formula, symmetry, functional, binding energy of the lowest singlet exciton by the Bethe-Salpeter equation [eV], height of the first bright exciton above the lowest singlet [meV], separation of the lowest singlet from the first that isn't dark [meV], total oscillator strength of the first bright exciton [per nm³], best-polarised oscillator strength of the first bright exciton [per nm³]
PN2H, "P212121, #19", the Bethe-Salpeter equation (on r2SCAN's bands), 0.602, 0.000, 0.000, 1.90, 5.7